DFT results

Crystal & Symmetry & Method & Result \\
\hline
VPd4Pt3 & Immm & r2SCAN+SOC & orbital magnetic moment of vanadium with spins along c 0.042 μB \\
MnPt$_{3}$ & P6$_{3}$/mmc, No. 194 & r2SCAN+SOC & orbital magnetic moment of manganese with spins along c 0.019 μB; orbital magnetic moment of platinum with spins along c 0.019 μB; local orbital moment on Mn for spin quantisation along the a axis 0.016 μB; local orbital moment on Pt for spin quantisation along the a axis 0.014 μB \\
Co$_{4}$Ga$_{5}$Pt & P4/mmm, No. 123 & r2SCAN+SOC & local orbital moment on Pt for spin quantisation along the a axis 0.013 μB \\
MnRuTi$_{2}$ & Fm$\bar{3}$m, No. 225 & r2SCAN+SOC & local orbital moment on Ti for spin quantisation along the a axis -0.012 μB; local orbital moment on Mn for spin quantisation along the a axis 0.024 μB; local orbital moment on Ru for spin quantisation along the a axis 0.013 μB \\
NiPd$_{3}$Zn & C2/m, No. 12 & r2SCAN+SOC & μ$_{orb}$ of Ni (spins ∥ b) 0.071 μB \\
BHfNiRu$_{2}$ & P4/mmm, No. 123 & r2SCAN+SOC & local orbital moment on Hf for spin quantisation along the a axis -0.005 μB \\
Co$_{2}$Hf$_{2}$Si & Cmmm, No. 65 & r2SCAN+SOC & orbital magnetic moment of cobalt with spins along c 0.042 μB; local orbital moment on Co for spin quantisation along the a axis 0.050 μB \\
FeHfSb & P$\bar{6}$2m, No. 189 & r2SCAN+SOC & orbital magnetic moment of hafnium with spins along c -0.001 μB; orbital magnetic moment of iron with spins along c 0.110 μB; μ$_{orb}$ of Hf (spins ∥ b) 0.002 μB; μ$_{orb}$ of Fe (spins ∥ b) 0.106 μB \\
Al$_{3}$GdO$_{8}$Pb$_{2}$ & Pn$\bar{3}$m, No. 224 & r2SCAN+SOC & local orbital moment on Gd for spin quantisation along the a axis 0.012 μB \\
FeY$_{2}$Zn & P4/mmm, No. 123 & r2SCAN+SOC & orbital magnetic moment of iron with spins along c 0.044 μB; local orbital moment on Y for spin quantisation along the a axis -0.003 μB; local orbital moment on Fe for spin quantisation along the a axis 0.058 μB \\
CoRu7 & P-6m2 & r2SCAN+SOC & local orbital moment on Co for spin quantisation along the a axis 0.058 μB; orbital magnetic moment of cobalt with spins along c 0.064 μB \\
ZrTaCo2 & Amm2 & r2SCAN+SOC & local orbital moment on Ta for spin quantisation along the a axis -0.008 μB; μ$_{orb}$ of Zr (spins ∥ b) 0.000 μB; μ$_{orb}$ of Ta (spins ∥ b) -0.003 μB \\
InSiV$_{6}$ & Pm$\bar{3}$, No. 200 & r2SCAN+SOC & μ$_{orb}$ of V (spins ∥ b) -0.010 μB; orbital magnetic moment of vanadium with spins along c -0.009 μB \\
NbNi$_{5}$Pt$_{2}$ & Pbam, No. 55 & r2SCAN+SOC & μ$_{orb}$ of Nb (spins ∥ b) -0.006 μB; local orbital moment on Nb for spin quantisation along the a axis 0.001 μB \\
Fe$_{3}$Ta$_{4}$V & Pmmm, No. 47 & r2SCAN+SOC & orbital moment μ$_{L}$ of V for spins parallel to [0 1 0.41] -0.046 μB \\
FePd$_{9}$Ta$_{2}$ & P4/mmm, No. 123 & r2SCAN+SOC & μ$_{orb}$ of Ta (spins ∥ b) -0.013 μB; μ$_{orb}$ of Fe (spins ∥ b) 0.064 μB; orbital magnetic moment of tantalum with spins along c -0.003 μB \\
Mn2AgZn9 & P4/mmm & r2SCAN+SOC & orbital magnetic moment of silver with spins along c 0.005 μB; local orbital moment on Ag for spin quantisation along the a axis 0.005 μB \\
As$_{2}$HfMn & P$\bar{3}$m1, No. 164 & r2SCAN+SOC & local orbital moment on Hf for spin quantisation along the a axis -0.001 μB \\
Cu$_{3}$S$_{2}$ & P$\bar{4}$2$_{1}$m, No. 113 & r2SCAN+SOC & orbital magnetic moment of sulfur with spins along c -0.003 μB; local orbital moment on S for spin quantisation along the a axis -0.001 μB \\
AlCo$_{3}$Zr$_{2}$ & P6$_{3}$/mmc, No. 194 & r2SCAN+SOC & μ$_{orb}$ of Co (spins ∥ b) 0.055 μB; orbital magnetic moment of zirconium with spins along c -0.005 μB; orbital magnetic moment of cobalt with spins along c 0.056 μB \\
MnCoGa2 & P4/mmm & r2SCAN+SOC & local orbital moment on Co for spin quantisation along the a axis 0.028 μB \\
AlCoMnRu & F$\bar{4}$3m, No. 216 & r2SCAN+SOC & orbital magnetic moment of ruthenium with spins along [1 $\bar{1}$ 1] -0.021 μB; orbital magnetic moment of ruthenium with spins along [110] -0.001 μB \\
CaCrF$_{4}$ & I4/mcm, No. 140 & r2SCAN+SOC & local orbital moment on Cr for spin quantisation along the a axis -0.022 μB \\